First-principles data

MnAl (space group P4/nmm)
functional: r²SCAN
max. atomic-sphere spin moment ms: 3.20 μ_B
observed: MnAl (τ, P4/mmm): ordered moment = 1.94 μB (for Mn)

Ce3Sn7 (space group Cmmm, No. 65)
functional: r²SCAN
max. atomic-sphere spin moment ms: 0.98 μ_B